Simulation summary

According to PBEsol, Ga6PdCa in #123 has a unit cell volume (Z = 1) of 148.2 Å³.
At the r2SCAN level, Zn2NiSc3 in #65 shows a cell volume V (12 atoms) of 209.4 Å³.
According to r²SCAN+rVV10, ZnHg15Ag8GdB7Se32 in #1 has a volume of the conventional unit cell of 1521 Å³ and a number of atoms in the cell of 64.
At the SCAN+rVV10 level, AgAl4ScSe8 in #160 shows a conventional cell volume (hexagonal axes) of 936.0 Å³, a number of atoms in the cell of 42 and a volume per atom of 22.29 Å³.
At the r²SCAN+SOC level, Lu2OSeF2 in #166 shows a unit cell volume (hexagonal axes, Z = 6) of 530.2 Å³.
According to PBEsol, HgScRbBr6 in #149 has a unit cell volume (9 atoms) of 323.5 Å³ and a volume per atom of 35.94 Å³.
At the MACE-MPA-0 (machine-learned potential) level, B6AlInSb6As2 in #42 shows a cell volume of 1286 Å³ and a number of formula units Z of 4.
At the SevenNet-l3i5 (machine-learned potential) level, Li2NiAlO4 in C2/m shows a unit cell volume of 135.0 Å³ and a number of formula units Z of 2.